compound, space group, case, method, remark, result, measured
Cr1 Cu13 Ge3 S16, "P-43n, cubic", -, HSE06, -, calculated gap of one spin 0.42 eV, -
Ca2 Mn1 O6 Sc1, "P2₁/c, monoclinic", -, r²SCAN+U, -, magnetisation 0.20 T; spin polarisation at Fermi level 100 %, -
KMnCl₃·2H₂O, "P-1, triclinic", -, r²SCAN+U, -, energy above hull 0.0 meV/atom; density 2.23 g/cm³, "density = 2.2 g/cm³ (293 K, flotation)"
B6 Ni3 Tm2, "Cmmm, orthorhombic", -, r2SCAN, -, interband ε2 (0.5 eV) 45; interband ε2 (0.75 eV) 36; interband ε2 (1 eV) 33; interband ε2 (1.25 eV) 35; interband ε2 (1.5 eV) 30; interband ε2 (2 eV) 18, -
Cu3PS4, Pmn21, "Zn on Cu's site, site 2a at 0 0.15 0", r²SCAN with HSE06 band edges, -, emission width at 300 K (hole capture at charge 0) 0.31 eV, -
F4 K1 Ti1, "Pnma, orthorhombic", -, r²SCAN+U, -, energy above hull 0.0 meV/atom; density 2.91 g/cm³, -
AgUBr6, P-31m, -, r²SCAN+rVV10 shifted to the HSE06 gap, -, calculated onset above band gap 0.02 eV; onset of direct absorption at 10 per μm 2.54 eV; direct absorption at 589 nm 0.00 per μm; efficiency of an ideal solar cell 0.5 μm thick by direct absorption 17.1 %, -
theta-Al₂O₃, -, Ga-on-Al substitution complexed with a Mg-on-Al substitution, r2SCAN, -, transition level above valence band (0/-1) 0.24 eV, -
Ag1 Rh5 Sc6, "Immm, orthorhombic", -, r2SCAN, -, bulk modulus 137 GPa, -
β-ThCl₄(101) with a zircon-type TaBO₄(110) overlayer, -, -, r²SCAN+rVV10 with HSE06 band edges, -, valence offset (film less substrate) -1.43 eV; conduction offset (film less substrate) -1.21 eV, -
orthorhombic AgGaS₂, -, Ga self-interstitial, HSE06, further charges may be stable, transition level above valence band (+1/0) 2.35 eV; transition level below conduction band (+1/0) 0.03 eV, -
Ga1 Hf4 Pd1, "P4/mcc, tetragonal", -, r2SCAN, -, states at the Fermi level per eV per atom of its element (Hf 5d) 0.77; states at the Fermi level per eV per atom of its element (Pd 4d) 0.15; states at the Fermi level per eV per atom of its element (Ga 4s) 0.020; states at the Fermi level per eV per atom of its element (Ga 4p) 0.26, -
Ho1 K3 O7 Si2, "P6₃/mcm, hexagonal", -, r2SCAN, -, distance to the next valence band 0.00 eV, -
Mo1 Ta1 W5, "Fmm2, orthorhombic", -4.5% biaxial strain in the (001) plane, HSE06, -, volume 15 Å³/atom, -
spinel TiS₂, -, -, PET-OMat-S (machine-learned potential), -, lowest optical phonon at the zone centre (negative if imaginary) -77.45 cm⁻¹, -
Ba1 O6 Sb1 V1, "P312, trigonal", -, B3PW91, -, calculated smallest direct gap 3.397 eV, -
KLiSeO4, F-43m, -, PBEsol, -, lowest optical phonon at the zone centre (negative if imaginary) -126.8 cm⁻¹; mean electronic relative permittivity 2.234; long-wavelength refractive index (mean over directions) 1.495; birefringence (extraordinary less ordinary index) 0.000, -
In5 La4 Y1, "P4/mmm, tetragonal", -, r2SCAN, -, field gradient Vzz (Y) 1.63 ×10²¹ V/m²; field gradient's asymmetry (Y) 0.00, -
SiO₂(110) (I-42d)/rhombohedral SrNiF₆(10-10) interface, -, -, r²SCAN+rVV10, -, shortest distance across 1.64 Å, -
Gd3O4Br, Cmcm, -, r2SCAN, -, net moment 0.0 μB/atom, -
Sn2 Te3, "P-3m1, trigonal", -, rev-vdW-DF2, -, volume 32 Å³/atom, -
amorphous (ZnO)₀.₇₁₈(In₂O₃)₀.₁(Ga₂O₃)₀.₀₇₆(MgO)₀.₁₀₆, -, -, r2SCAN, a learned potential made the glass, static dielectric constant 13.309, -
Cs2 Cu2 Ge1 O6 Ti1, "P2₁/m, monoclinic", (1 0 -2)-oriented surface, r²SCAN+rVV10, about 0.3 eV more on a face of like energy, surface semilocal electron affinity 2.00 eV; surface semilocal ionisation energy 4.37 eV, -
C4 Cu1 Ga1 N4, "P-43m, cubic", +0.75% uniaxial strain along [111], HSE06, -, calculated band gap 4.7 eV, -
C₃H₉ClSi, "P2₁/m, monoclinic", -, HSE06+D3, -, shortest distance from H to its first shell of neighbours 1.090 Å; longest distance from H to its first shell of neighbours 1.093 Å, -
amorphous O₆₆.₆₇Zr₁₆.₆₇Si₁₆.₆₇, -, "Fe-on-Si substitution, mean over sites", HSE06, this method failed its lab check; a learned potential made the glass; the carrier often lies away from the defect; often metastable, transition level above valence band (-2/-3) 5.49 eV; transition level below conduction band (-2/-3) 0.08 eV, -
Ba2 Cl1 Ga1 O3, "P4/nmm, tetragonal", -, PBEsol, -, static permittivity 17, -
Cu5 Ga7 La1, "Imm2, orthorhombic", -, r2SCAN, -, colour CIELAB (L*) 87; colour CIELAB (a*) -2; colour CIELAB (b*) 4; colour CIELAB (C*) 4, -
Mg1 O3 Zn2, "I-4m2, tetragonal", -0.75% biaxial strain in the (110) plane, PET-MAD-S 1.6 (machine-learned potential), -, volume 12 Å³/atom, -
Ga3 Nb4 Ta1, "I4/mcm, tetragonal", -, r2SCAN, -, interband ε2 (3 eV) 19; interband ε2 (5 eV) 9.5, -
Cd1 S1, "P6₃mc, hexagonal", "P-on-S substitution, site 2a at 0 0 0.19, in the growth that favours it most", r²SCAN+rVV10 with HSE06 band edges, -, formation energy with Fermi level in mid gap 1.19 eV, -
Au2ScAsSe4, I-4, -, mBJ, doubtful, mean electron mass 0.53 m_e, -